r2SCAN predicts that CaIF (P4/nmm, no. 129) has a formation energy of -3.06 eV/atom. r2SCAN gives BaLuO(BO3) (P-6) a formation energy of -3.26 eV/atom. PBE gives Hf2BSe (P6_3/mmc, no. 194) a formation energy of -1.04 eV/atom. optB88-vdW gives beta-KBiS2 a formation energy of -1.01 eV/atom. r2SCAN gives TiWRu8 (Amm2, no. 38) (non-spin-polarized) a formation energy of -0.08 eV/atom. r2SCAN predicts that NpOTe (P4/nmm, no. 129) has a formation energy of -2.48 eV/atom. PBEsol predicts that ZrNbC2 (P4/nmm, no. 129) ((2+2) SL) has a formation energy of -0.77 eV/atom. r²SCAN+rVV10 gives Pb2Bi2Te5 (P-3m1) a formation energy of -0.30 eV/atom. Experimentally, it has a formation enthalpy of -0.259 eV/atom.